NH4CaCl3 (space group Pmc2_1)
functional: r2SCAN
energy offset between the first and second valence bands: 0.01 eV

galena (lead monosulfide), free holes
functional: HSE06 with spin–orbit coupling
absolute Seebeck coefficient S(T = 600 K) at doping level N = 1e+18 cm⁻³: 225 μV K⁻¹
absolute Seebeck coefficient S(T = 600 K) at doping level N = 1e+19 cm⁻³: 232 μV K⁻¹
absolute Seebeck coefficient S(T = 600 K) at doping level N = 1e+20 cm⁻³: 105 μV K⁻¹